Calculated properties

At the r2SCAN level, CrCo4Ga3 (P4/mmm) shows a D(E$_{F}$) of 0.43 per eV per atom. At the r2SCAN level, CaAu4In2Al (R-3m) shows a mean Bader effective charge Q$_{B}$ of Ca of 1.45 e, a mean Bader effective charge Q$_{B}$ of Au of -1.10 e, a mean Bader effective charge Q$_{B}$ of In of 0.57 e and a mean Bader effective charge Q$_{B}$ of Al of 1.80 e. At the r2SCAN level, the calcium iron iridium germanide CaFeIrGe$_{2}$ (I$\bar{4}$m2) shows a DOS within ~0.2 eV of E$_{F}$ of 0.528 states/eV per atom, a DOS spin polarization near E$_{F}$ of -9.87 % and a highest spin magnetic moment among all atomic sites of 2.789 μB. At the PET-OMAD-S (machine-learned potential) level, the magnesium silver boride MgAg$_{3}$B (P6$_{3}$/mmc) shows a modulus of rigidity (Hill average) of 40.04 GPa, a VRH Young's modulus of 106.8 GPa, a stiffness matrix element C11 of 152.7 GPa, a stiffness matrix element C12 of 82.66 GPa, a stiffness matrix element C13 of 84.11 GPa and a stiffness matrix element C33 of 151.6 GPa. According to PET-OMat-S (machine-learned potential), AlB4N4P (R3m) (+2.4% shear strain between [11-20] and [1-100]) has an energy relative to the unstrained structure of 1.984 meV per atom and a σ$_{shear}$ of 3.202 GPa. According to r2SCAN+rVV10, C6H2PO2F5 (P21) has an energy offset between the first and second valence bands of 0.00 eV. According to r2SCAN+D3(BJ), YSeI (Pmmn) has a volume per atom of 35.3 A^3/atom. In experiments on CaGeO3 (P-1), the bulk modulus is 82 GPa (wollastonite). According to r2SCAN, wollastonite-type CaGeO$_{3}$ has a dω/dP of the highest-frequency phonon of 8.0 cm-1/GPa, a mode gamma of the highest-energy phonon of 0.73, a lowest Grüneisen parameter among modes from 50 cm-1 upward of -3.5 and a K of 86 GPa. According to r2SCAN, the Mo-Ru compound MoRu (Cmmm) has a mass per unit volume of 11.19 g cm⁻³, a ΔE vs. competing phases of 47 meV per atom, a crystal binding energy relative to isolated atoms of 5.95 eV atom⁻¹ and an electronic density of states at the Fermi level N(E$_{F}$) of 0.47 per eV per atom. At the r2SCAN level, the Hf-Ga-Al compound Hf$_{2}$Ga$_{2}$Al$_{3}$ (C2/m) shows a ħω_p (intraband, unscreened) of 4.16 eV, a smallest principal value of unscreened ħω_p of 3.89 eV, a lowest plasmon energy ħω_pl of 16.25 eV, a solar absorptance α$_{s}$ (opaque) of 44 %, a visible light transmittance of a 10 nm film of 20 % and a hyperbolic bandwidth of 0.00 eV. At the PBEsol level, Rb$_{2}$H$_{2}$Se (C2/c) shows a Debye temperature from elastic wave velocities of 156.0 K. According to r2SCAN, the (110) surface of ordered Ge$_{0.5}$Si$_{0.5}$S$_{2}$ (I$\bar{4}$) has an E$_{surf}$ of 0.54 J m-2. According to r2SCAN with HSE06 band edges, interstitial nitrogen in chalcopyrite BeSiN$_{2}$ (I$\bar{4}$2d) (in the growth environment that most promotes this defect) (remark: further charges may be stable) has a defect formation energy at the valence band maximum (q = +3) of 3.45 eV, a defect formation energy at the valence band maximum (q = +2) of 3.56 eV, a defect formation energy at the valence band maximum (q = +1) of 4.52 eV, a defect formation energy at the valence band maximum (q = 0) of 7.04 eV and a defect formation energy at the valence band maximum (q = -1) of 10.85 eV. At the r2SCAN level, the Mg-Hf-Zr-In compound MgHfZrIn (P4/nmm) shows an abs. cross section per particle volume (small sphere in water, 400–700 nm) of 16 μm²/μm³ and an abs. cross section per particle volume (small sphere in water, 700–1350 nm) of 4.1 μm²/μm³. At the r2SCAN level, LiTaCo2 (Fm-3m) shows a calculated energy band gap of 0.00 eV. At the r2SCAN+rVV10 with HSE06 band edges level, a BeO(10$\bar{1}$0)/hexagonal GaN(10$\bar{1}$0) junction shows a valence-band edge of BeO above that of GaN of -2.13 eV and a conduction-band edge of BeO above that of GaN of 4.27 eV.